DFT results

Task: estimate the r²SCAN result for BaCaGa4O8 (Imm2).
Answer: hole eff. mass (a direction) 1.3 m_e, m*h,∥c 6.1 m_e and mh* along b 9.4 m_e

Task: estimate the r²SCAN+U result for FrMo(SO4)2 (P-3).
Answer: valence-band hole effective mass within the ab plane 11 m_e

Q: What does r²SCAN+U give for CrMoO4Cl (C2/m)?
A: The hole eff. mass (a direction) is 7.4 m_e and the mh* along b is 7.5 m_e.

Q: What does r²SCAN give for RbLiS (P4/nmm)?
A: The valence-band hole effective mass within the ab plane is 1.2 m_e and the m*h,∥c is 8.4 m_e.

Q: What does r²SCAN give for CsRbTlF3 (P21/m)?
A: The mh* along b is 0.97 m_e, the hole effective mass mh* at 5° from [100] is 5.8 m_e and the hole mass 5° off the ab-plane normal is 24 m_e.

Task: estimate the r²SCAN result for CaV2O6 (P-31m).
Answer: valence-band hole effective mass within the ab plane 2.4 m_e and m*h,∥c 1.7 m_e

Task: estimate the r²SCAN+rVV10 result for Tl2BiInBr6 (R3).
Answer: valence-band hole effective mass within the ab plane 0.63 m_e and m*h,∥c 0.89 m_e

Q: What does r²SCAN give for Gd2ZnPo2O6(SO4)2 (P-1)?
A: The hole eff. mass (a direction) is 1.9 m_e and the mh* at 11° from [01−1] is 26 m_e.

Task: estimate the r²SCAN result for LaCuO2 (P63/mmc).
Answer: valence-band hole effective mass within the ab plane 9.9 m_e and m*h,∥c 1.6 m_e

Task: estimate the r²SCAN+rVV10 result for C16H13BrN2O4S (P-1).
Answer: hole mass 2° off the c-axis 1.5 m_e, hole effective mass at 7° from the a* axis 4.0 m_e and hole effective mass at 2° from the normal to the ac plane 28 m_e

Task: estimate the r²SCAN result for Ba4MgSi2N6 (Fddd).
Answer: mh* along b 1.5 m_e, hole eff. mass (a direction) 1.8 m_e and m*h,∥c 4.9 m_e

Q: What does r²SCAN+rVV10 give for BaAs (P-62m)?
A: The valence-band hole effective mass within the ab plane is 2.1 m_e and the m*h,∥c is 0.72 m_e.